Simulation summary

Mg6Ti8N7 (space group P-31m) by DFT-r2SCAN → net moment per formula unit 0.00 μB
Au2Y (space group P6/mmm, #191) by DFT-r2SCAN → magnetic moment per formula unit 0.00 μB
FeLi2CsO3 (space group Pmmn, #59) by PBE+U → net moment per formula unit 0.00 μB
GaKTe2 (space group I-42d, #122) by HSE06+D3 → total spin moment 0.00 μB per formula unit
bismuth tellurobromide (space group P63mc, #186) by r2SCAN+D4 → total magnetic moment 0.00 μB per formula unit
MgNiO2 (space group P4/mmm) by DFT (LDA) → magnetic moment 0.00 μB/formula unit
rock-salt CrN (space group Fm-3m) by WC (remark: not the ground state) → magnetic moment 1.94 μB/formula unit
Ta2Ti7C6 (space group R-3, #148) by DFT-r2SCAN (remark: the magnetic order is undecided) → magnetic moment 1.53 μB/formula unit
CuNi2Mn3P6O24 (space group P1, #1) by r2SCAN+U → total magnetic moment 8.00 μB/formula unit
magnesium monoiodide (space group P-3m1, #164) by r2SCAN+rVV10 → magnetic moment 0.00 μB/formula unit
CaSn2As2 (space group R-3m) by r2SCAN+rVV10 → total spin moment 0.00 μB per formula unit
Zr3ZnC (space group Pm-3m) by DFT-PBEsol → total magnetic moment per formula unit 0.00 μB
Fe8CrMnB4Si2 (space group I4/m, #87) by DFT-PBEsol (remark: another spin order may be lower) → magnetic moment 13.58 μB per formula unit
MnKCs2F6 (space group I4/mmm, #139) by DFT-r2SCAN → net magnetic moment 4.0 μB/formula unit
neptunium trihydride (space group P-3m1, #164) by DFT-HSE06 → total spin moment per formula unit 0.00 μB
V3NbRh4O16 (space group P1, #1) by r2SCAN+U → total spin moment 0.00 μB/formula unit